SrZnNiO3 (Pmmm) by r2SCAN+U -> unit cell volume (12 atoms) 145.0 Å³
SnSi2CGe2 (P3m1, no. 156) by optB86b-vdW -> unit cell volume 109.7 Å³, number of atoms in the cell 6
LiMgCr3O7 (P2_1/m, no. 11) by PBE+U -> unit cell volume 260.6 Å³, number of formula units Z 2
Ta5RuGe2 (P-4m2, no. 115) by HSE06 -> unit cell volume 130.1 Å³, number of atoms in the cell 8
Ta2W6NbCo (Amm2, no. 38) by r2SCAN+rVV10 -> unit cell volume 318.3 Å³, number of atoms in the cell 20, volume per atom 15.92 Å³
Ba4Sb2ICl (R-3m, no. 166) by r2SCAN+rVV10 -> unit cell volume (hexagonal axes) 1007 Å³, number of formula units Z 3
Ag15GaRhSn7Se8S16 (P1, no. 1) by r2SCAN+rVV10 -> unit cell volume (Z = 1) 1184 Å³
Sc2O (P-3m1, no. 164) by r2SCAN -> unit cell volume 46.73 Å³, number of atoms in the cell 3